Calculated properties

CdPbPAs (R3m) / DFT-PBEsol / Debye temperature from elastic wave velocities: 184.6 K
Cd₂Ag₂Ba₂S₅ (C2/m) / PET-OMAD-S+D3(BJ) (machine-learned potential) / Debye temperature from elastic wave velocities: 225.3 K
ordered K₀.₅Rb₀.₅GdSeS (P2/m), superlattice, 1/1 stacking / MACE-MPA-0 (machine-learned potential) / Debye temperature from elastic wave velocities: 234.7 K
NaCsS (P-6m2) / hybrid DFT (HSE06) / Debye temperature from elastic wave velocities: 183.8 K
Y5CSe4 (I4/m) / DFT (r2SCAN) / Debye temperature from elastic wave velocities: 347.5 K
ZnCsAs (C2/m) / DFT-PBEsol / Debye temperature from elastic wave velocities: 157.3 K
La₂OSeF₂ (R-3m) / DFT-PBEsol / Debye temperature from elastic wave velocities: 347.1 K
Pd₂Pt₂Mo (C2/m) / MACE-MPA-0 (machine-learned potential) / Debye temperature from elastic wave velocities: 342.0 K
GaNbO4 (I-4m2) / DFT-PBEsol / Debye temperature from elastic wave velocities: 445.7 K
Co₄Nb₃Ge₄ (Immm) / MACE-MPA-0 (machine-learned potential) / Debye temperature from elastic wave velocities: 445.3 K
BaEuCu2Se2F2 (P4mm), 1 + 1 superlattice / SevenNet-0 (machine-learned potential) / Debye temperature from elastic wave velocities: 218.7 K
LaCdPS (R-3m) / BEEF-vdW / Debye temperature from elastic wave velocities: 252.3 K
Al₃CuP₂S₂ (P-4m2) / DFT-PBEsol / Debye temperature from elastic wave velocities: 456.3 K
MoTaNbAl9 (Fmm2) / DFT-PBEsol / Debye temperature from elastic wave velocities: 562.4 K
AlGaBaSe₄ (P4/nbm) / DFT-PBEsol / Debye temperature from elastic wave velocities: 206.3 K
AlRhRu₂ (P4/mmm) / DFT (r2SCAN) / Debye temperature from elastic wave velocities: 431.6 K
AlLa₃Mg (Cmcm) / DFT-PBEsol / Debye temperature from elastic wave velocities: 206.3 K
MgYScAl (F-43m) / DFT-PBEsol / Debye temperature from elastic wave velocities: 398.6 K
AlB₃P₂Sb₂ (Cmm2) / hybrid DFT (HSE06) / Debye temperature from elastic wave velocities: 544.6 K
PdPtCoY₄ (P2/m) / DFT (r2SCAN) / Debye temperature from elastic wave velocities: 245.1 K
Fr2Ni3Te4 (Fmmm) / DFT-PBEsol / Debye temperature from elastic wave velocities: 125.3 K
Ni2AgSn (Ama2) / DFT-PBEsol / Debye temperature from elastic wave velocities: 284.6 K
AgPdLu₂ (P4/mmm) / DFT-PBEsol / Debye temperature from elastic wave velocities: 210.7 K
La3Au2Pb4 (C2/m) / DFT (r2SCAN) / Debye temperature from elastic wave velocities: 167.0 K